DFT results

- ordered Cd0.5Hg0.5SnSe in Pmma, 2 + 2 superlattice: PBEsol ΔE_f -0.25 eV/atom
- ZrS2I2 in P-1, sheet, 2 layers: rVV10 cleavage energy E_cl 0.29 J/m2
- gold indium antimonide Au3InSb in Cmcm, 121Sb Mössbauer spectrum: r2SCAN Sb Mössbauer isomer shift with respect to InSb -0.84 mm/s, Mössbauer quadrupole coupling of antimony -5.24 mm/s, V_zz(Sb) 12.0 ×10²¹ V/m², quadrupole asymmetry parameter for antimony 0.82
- RuRh in P4/mmm: r2SCAN density of states N(E) averaged over approximately E_F ± 0.4 eV 1.070 states/eV per atom, isotropic shear modulus μ (Hill approximation) 192.9 GPa, Young's modulus (Voigt–Reuss–Hill average) 479.6 GPa, maximum zone-centre phonon frequency ω_max of the modelled cell 208.3 1/cm, Poisson's ratio ν_H in the Hill approximation 0.243, polycrystalline longitudinal elastic wave velocity v_l 6.770 km/s